{"formula": "Hg3Ga2O6", "sg": "R-3c, #167", "xc": "TASK", "remark": "doubtful", "directionally averaged hole effective mass (harmonic mean) [mₑ]": 4.768}
{"formula": "PbO", "sg": "P6_3mc, #186", "case": "nanosheet, N = 2 layers", "xc": "TASK", "directionally averaged hole effective mass (harmonic mean) [mₑ]": 2.199}
{"formula": "Mg2Cd3SSe4", "sg": "Imm2", "xc": "TASK", "directionally averaged hole effective mass (harmonic mean) [mₑ]": 0.670}
{"formula": "ordered MoSSe0.5Te0.5", "case": "nanosheet, biaxial in-plane strain ε = +2.4%", "xc": "GGA-PBEsol", "directionally averaged hole effective mass (harmonic mean) [mₑ]": 4.683, "energy relative to the unstrained structure [meV/atom]": 14.46, "average in-plane stress σ2D (+ tensile, − compressive) [N/m]": 3.143}
{"formula": "BaZrHf2O7", "sg": "C2, #5", "case": "keeping the BaZrTi2O7 lattice", "xc": "mBJ", "remark": "doubtful", "directionally averaged hole effective mass (harmonic mean) [mₑ]": 2.664}
{"formula": "CsCuS", "sg": "Cmcm, #63", "xc": "r²SCAN", "remark": "doubtful", "directionally averaged hole effective mass (harmonic mean) [mₑ]": 1.584}
{"formula": "BeHgMg2Te4", "sg": "R3m", "xc": "MN15-L", "directionally averaged hole effective mass (harmonic mean) [mₑ]": 0.269}
{"formula": "Rb2CaSe2O8", "sg": "R-3m, #166", "case": "(0001) in-plane biaxial strain of -2.25%", "xc": "TASK", "remark": "doubtful", "directionally averaged hole effective mass (harmonic mean) [mₑ]": 4.129}
{"formula": "BaPbHfZrO6", "sg": "F-43m, #216", "xc": "HSE06", "remark": "doubtful", "directionally averaged hole effective mass (harmonic mean) [mₑ]": 1.512}
{"formula": "ZnIn2S2Te2", "sg": "P1", "xc": "GGA-PBEsol", "directionally averaged hole effective mass (harmonic mean) [mₑ]": 0.217, "shear modulus (VRH average) [GPa]": 17.71, "polycrystalline Young's modulus (Hill) [GPa]": 45.04, "ω_max(Γ) of the simulation cell [cm⁻¹]": 296.2, "Voigt-Reuss-Hill Poisson ratio ν_VRH": 0.272, "longitudinal sound velocity vl (polycrystalline) [km/s]": 3.299}
{"formula": "Ag2AlBS4", "sg": "I-4, #82", "xc": "LAK", "directionally averaged hole effective mass (harmonic mean) [mₑ]": 0.983}
{"formula": "LaAlP2O6", "sg": "R-3m, #166", "xc": "GGA-PBEsol", "remark": "doubtful", "directionally averaged hole effective mass (harmonic mean) [mₑ]": 1.823}
{"formula": "PbHg3ZnS5", "sg": "R3m, #160", "xc": "GGA-PBEsol", "directionally averaged hole effective mass (harmonic mean) [mₑ]": 0.186}
{"formula": "CdZn6Te7", "sg": "R3m, #160", "xc": "GGA-PBEsol", "directionally averaged hole effective mass (harmonic mean) [mₑ]": 0.263}
{"formula": "Ga2SeTeS", "sg": "Cc, #9", "xc": "GGA-PBEsol", "directionally averaged hole effective mass (harmonic mean) [mₑ]": 0.842, "shear modulus (VRH average) [GPa]": 19.97, "polycrystalline Young's modulus (Hill) [GPa]": 49.62, "ω_max(Γ) of the simulation cell [cm⁻¹]": 305.7, "alloy formation enthalpy from the Imm2 parent compounds Ga2SeTe2 and Ga2SeS2 [meV/atom]": 15.32, "Voigt-Reuss-Hill Poisson ratio ν_VRH": 0.242}
{"formula": "CsRb2MnO4", "sg": "I-4, #82", "xc": "r²SCAN", "remark": "doubtful", "directionally averaged hole effective mass (harmonic mean) [mₑ]": 6.144}